Calculated properties

| compound | space group | system | method | remark | number of unpaired electrons in the +3 charge state | number of unpaired electrons in the +2 charge state | number of unpaired electrons in the +1 charge state |
|---|---|---|---|---|---|---|---|
| orthorhombic Al4BaO7 | No. 31 | interstitial Al | r2SCAN with HSE06 band edges | further charges may be stable | 0.00 | 1 | 0.00 |
| orthorhombic Ti2CaO5 | No. 55 | Ti antisite on the Ca site | r2SCAN with HSE06 band edges | further charges may be stable | 1 | 0.00 | 1 |